Simulation summary

r2SCAN+rVV10 shifted to the HSE06 gap run on Hg₂CdS₃ in Cmc2₁ finished: long-wavelength refractive index = 2.66, clamped-ion dielectric permittivity ε(∞) = 7.07, RI at 589 nm = 2.68, long-wavelength birefringence = 0.008, birefringence (λ = 589 nm) = 0.037, optical absorption edge at 1 μm⁻¹ (direct transitions only) = 1.06 eV
a learned potential run on a-Si₀.₈₁Ta₀.₁₄Ti₀.₀₅O₂.₀₇ finished: volumetric mass density = 2.905 g/cm³, atomic number density = 64.301 atoms/nm³, mean cation coordination number = 4.163
r2SCAN+D3(BJ) run on CdHg₂Zn₂S₅ in R3m finished: CBM effective mass = 0.11 mₑ
PBEsol+DMFT at 600 K with a fixed double counting run on Nb₅Ge₄ in Pnma finished: relative DMFT spectral weight of the magnetic ions at the poorer gap edge (taken as 0 for no gap or a gap set by a wide band) = 0.00 %
AM05 run on Ga₂AlP₃ in P6₃mc finished: cell volume per atom = 20.3 Å3/atom
r2SCAN+U run on Li₂CrO₃ in C2/c finished: spacing between the uppermost valence band and the next one of like spin = 0.41 eV
PET-OMAD-S (machine-learned potential) run on V₃Co₇ in C2/m, (100)-plane biaxial strain: +1% finished: E(ε) − E(0) = 3.022 meV atom⁻¹, mean in-plane normal stress in the tension-positive convention = 4.537 GPa
r²SCAN run on MnCo8 in I4/mmm finished: square root of the Fermi-surface average of v_F² = 5.31 10⁵ m/s, ωp (E ∥ a) = 6.14 eV, ωp,b = 6.14 eV, plasma frequency along the c axis = 6.49 eV
r²SCAN run on YSiBrF₄ in P2₁/m, (102) surface plane finished: γ_surf = 0.23 J/m2
r²SCAN run on Mn₂N in P4₂/mnm finished: Mn 3d projected DOS at the Fermi level (states/eV per Mn atom) = 0.32, N 2p projected DOS at the Fermi level (states/eV per N atom) = 0.079
r²SCAN run on CaGeN₂ in Pna2₁ finished: theoretical bandgap energy = 3.51 eV
r²SCAN run on Mn₂CoGe in F4̄3m, uniaxial [001] strain of +0.75% finished: electronic DOS in a window of about ±0.2 eV centered on the Fermi energy = 0.449 states/eV per atom, mean Fermi speed = 4.264 10⁵ m/s, spin polarization around the Fermi energy = -17.27 %, largest single-site spin moment (m_max) = 3.845 Bohr magnetons, E(ε) − E(0) = 0.021 meV atom⁻¹, uniaxial stress (tension positive) = 0.026 GPa